Within DFT-r2SCAN, Hf3V8Mo (P3m1) is found to have a N_5d(EF) of Hf in states/(eV·Hf atom) of 1.24, a N_3d(EF) of V in states/(eV·V atom) of 1.35 and a N_4d(EF) of Mo in states/(eV·Mo atom) of 0.77.
Electrons in BaSrCaWO6 (P-1) was studied in HSE06 + SOC, where its peak thermoelectric power factor per relaxation time at 300 K equals 14 ×10¹⁰ W/(m K² s), its peak thermoelectric power factor per relaxation time at 600 K equals 36 ×10¹⁰ W/(m K² s) and its peak thermoelectric power factor per relaxation time at 900 K equals 50 ×10¹⁰ W/(m K² s).
Cd3BaBr8 (R-3m, No. 166) was studied in r2SCAN + SOC, where its hole-band spin splitting equals 0.00 meV, its linear spin-splitting coefficient for holes equals 0.00 eV Å, its conduction-band spin splitting Δc equals 0.00 meV and its spin-splitting strength α in the conduction band equals 0.00 eV Å.
Within HSE12, Ag3Cd (Pm-3m) is found to have a lowest zone-center optical phonon frequency (negative if imaginary) of 100.9 cm^-1.
ordered CaCu2Te1.5Se0.5 (Cm, No. 8) was studied in mBJ, where its hole eff. mass (directional harmonic avg.) equals 0.377 m_e.
BeLiP (R-3m, No. 166) was studied in PBEsol+D3(BJ) (remark: without LO-TO splitting), where its maximum zone-center phonon frequency (no LO-TO splitting) equals 553 cm^-1.
MgV2O4 (I41/a) was studied in PBEsol+U (remark: without LO-TO splitting), where its maximum zone-center phonon frequency (no LO-TO splitting) equals 659 cm^-1.
PuCd2HgO6 (P1, No. 1) was studied in r2SCAN+U, where its energy above hull (E_hull) equals 105 meV atom⁻¹ and its density equals 8.54 g/cm^3.